Simulation summary

Cs2PoBr2Cl4 (space group I4/mmm)
functional: r2SCAN+rVV10
Bader volume averaged over Cs sites: 37.8 Å3
Bader volume averaged over Po sites: 18.9 Å3
Bader volume averaged over Br sites: 37.5 Å3
Bader volume averaged over Cl sites: 32.9 Å3

V6Mn5Ga (space group Immm)
functional: r²SCAN
Bader volume averaged over V sites: 11.8 Å3
Bader volume averaged over Mn sites: 15.1 Å3
Bader volume averaged over Ga sites: 17.0 Å3

C10H5F5Fe (space group P21/m)
functional: r2SCAN+rVV10
Bader volume averaged over Fe sites: 10.3 Å3
Bader volume averaged over C sites: 8.9 Å3
Bader volume averaged over H sites: 6.9 Å3
Bader volume averaged over F sites: 15.7 Å3

fergusonite ytterbium niobate
functional: r²SCAN
Bader volume averaged over Yb sites: 11.6 Å3
Bader volume averaged over Nb sites: 9.5 Å3
Bader volume averaged over O sites: 12.6 Å3